Computed values

Formula; Space group; Method; Result
SrPdPt2O6; Cmmm; r2SCAN; theoretical energy gap 0.31 eV
Ni6IrPt; #123; r2SCAN; "stiffness coefficient c11 318 GPa; stiffness coefficient c12 186 GPa; stiffness coefficient c13 186 GPa; stiffness coefficient c33 319 GPa; stiffness coefficient c44 130 GPa; stiffness coefficient c66 133 GPa"